r²SCAN run on intermetallic Y2Co2Cu (C2/c, monoclinic) finished: total magnetic moment = 0.00 μB per formula unit
r²SCAN run on Sr5P2O2 (Cmmm, orthorhombic) finished: net magnetic moment = 0.00 μB per formula unit
PBE run on nickel manganese oxide Ni6MnO8 (R-3m, rhombohedral) (remark: doubtful) finished: magnetic moment = 0.39 μB per formula unit
HSE06 run on neptunium platinum germanide NpPt2Ge2 (I4/mmm, tetragonal) (remark: not the ground state) finished: net magnetic moment per f.u. = 4.72 Bohr magnetons
r²SCAN run on HgPtS2 (P21/c) finished: total magnetic moment per formula unit = 0.00 μB
r2SCAN+U+rVV10 run on copper niobium oxide CuNb3O8 (P21/m, monoclinic) finished: total spin moment per formula unit = 0.00 μB
HSE06 run on iron chromium oxide Fe3CrO6 (R-3, rhombohedral) finished: magnetic moment = 2.0 μB/formula unit
r2SCAN+rVV10 run on RbSbS2 (P-1, triclinic) finished: net magnetic moment = 0.00 μB per formula unit
r²SCAN run on Na3Li4SrAg2Mg2Te8 (C2, monoclinic) finished: total spin moment = 0.00 μB per formula unit
PBEsol run on Tl3Au4Te3 (P21/m) finished: total magnetic moment per formula unit = 0.00 μB
LDA run on intermetallic PuGa (Pm-3m, cubic) (remark: another spin order may be lower) finished: net magnetic moment = 5.46 μB/formula unit
r²SCAN run on Y2CoIrAl (Imm2) finished: magnetic moment per formula unit = 0.99 μB